DFT results

orthorhombic TaW₅As₆ (Amm2, orthorhombic)
functional: PET-OMAD-S (machine-learned potential)
cell volume: 379.5 Å³
number of atoms in the cell: 24

LuYO3 (P21/m)
functional: DFT (PBEsol)
cell volume V (Z = 2): 158.4 Å³

orthorhombic strontium thiogallate (Cccm, orthorhombic)
functional: DFT (r2SCAN)
volume of the conventional unit cell (28 atoms): 668.6 Å³

Er3Pt2 (P-3m1)
functional: DFT (r2SCAN)
conventional cell volume (Z = 1): 117.8 Å³

InSiSe3 (P-31m)
functional: rev-vdW-DF2
cell volume V (Z = 2): 251.0 Å³

monoclinic Ca₂HfZrSb₂P₂ (P2/m, monoclinic)
functional: rev-vdW-DF2
unit cell volume: 197.0 Å³
number of formula units Z: 1
volume per atom: 24.63 Å³

cubic barium disilicide
functional: DFT (PBEsol)
volume of the conventional unit cell (12 atoms): 295.8 Å³

orthorhombic Cu₃VO₆ (Cmc2₁, orthorhombic)
functional: r2SCAN+U
unit cell volume (40 atoms): 501.6 Å³

tetragonal FeMn₂Ni (P4/mmm, tetragonal)
functional: DFT (PBE)
volume of the unit cell (4 atoms): 42.24 Å³

body-centered tetragonal indium
functional: DFT (PBEsol)
unit-cell volume: 51.72 Å³
number of atoms in the cell: 2

cubic magnesium oxide (Fm3̄m, cubic)
functional: DFT (r2SCAN)
volume of the conventional unit cell: 73.82 Å³
number of formula units Z: 4

CdHg3Te4 (I-42m)
functional: vdW-DF3-opt1
volume of the conventional unit cell: 562.8 Å³
number of atoms in the cell: 16

monoclinic BPH (Cm, monoclinic)
functional: DFT (r2SCAN)
unit cell volume: 546.2 Å³
number of formula units Z: 16

orthorhombic Sr₃Zn₉Ga₂ (Immm, orthorhombic)
functional: DFT (r2SCAN)
unit cell volume (28 atoms): 561.7 Å³

rhombohedral YB (R3̄m, rhombohedral)
functional: r2SCAN+D4
unit cell volume (hexagonal axes, 12 atoms): 204.7 Å³

orthorhombic RbAuSe₂ (Pmmm, orthorhombic)
functional: hybrid DFT (HSE06)
unit cell volume: 131.1 Å³
number of formula units Z: 1

tetragonal CoPtPdNi₅ (P4/mmm, tetragonal)
functional: TM
cell volume: 93.62 Å³
number of formula units Z: 1
volume per atom: 11.70 Å³

orthorhombic Tl₂GeClBr₃ (Immm, orthorhombic)
functional: hybrid DFT (HSE06)
volume of the unit cell (14 atoms): 477.5 Å³

purple plague (AuAl2) (Fm-3m)
functional: DFT (PBEsol)
unit cell volume: 216.2 Å³
number of formula units Z: 4

BiAl3O6 (Cm)
functional: DFT (PBE)
unit cell volume (20 atoms): 242.0 Å³

tetragonal TiMoRu₂ (P4/mmm, tetragonal)
functional: DFT (PBE)
volume of the unit cell (4 atoms): 58.88 Å³

4H-Ag (P63/mmc)
functional: DFT (PBE)
unit cell volume: 71.36 Å³
number of atoms in the cell: 4

tetragonal SnAl₇ (P4/mmm, tetragonal)
functional: DFT (PBE)
unit cell volume (8 atoms): 144.8 Å³

monoclinic Sr₃Pd₂Zn₄ (C2/m, monoclinic)
functional: DFT (r2SCAN)
unit cell volume (18 atoms): 438.7 Å³